Simulation summary

TiBaO3 (Amm2, no. 38) was studied in r2SCAN, where its electron effective mass m* equals 0.83 m₀. As measured, TiBaO3 (P4mm) has an electron mass of 6.5 m_e. Within WC, BaKSb (F-43m, no. 216) is found to have an electron effective mass m* of 0.22 m₀. Within r²SCAN+D3(BJ), CHN5O3 (Cc) (-1.6% uniaxial strain along [001]) (remark: doubtful) is found to have an electron effective mass m* of 8.34 m₀. Sc2Zr2O7 (Fd-3m) was studied in r2SCAN, where its electron effective mass m* equals 0.71 m₀. Within r²SCAN+rVV10, C11H15NO3 (P-1, no. 2) is found to have an electron effective mass m* of 4.10 m₀. Within r2SCAN, NpNi2Tl2S4 (C2/m, no. 12) is found to have an electron effective mass m* of 2.90 m₀. Within r²SCAN+rVV10, C12H20 (P-1, no. 2) is found to have an electron effective mass m* of 0.86 m₀. LaRhO3 (Pnma) was studied in r2SCAN, where its electron effective mass m* equals 2.20 m₀. Ra2YBiO6 (Fm-3m) was studied in r2SCAN, where its electron effective mass m* equals 0.48 m₀. Within r2SCAN, triclinic SmBO3 is found to have an electron effective mass m* of 2.80 m₀. Within r²SCAN+U, columbite-type V2NiO6 is found to have an electron effective mass m* of 3.70 m₀. Within r2SCAN, Mg(OH)F (P212121) is found to have an electron effective mass m* of 0.48 m₀.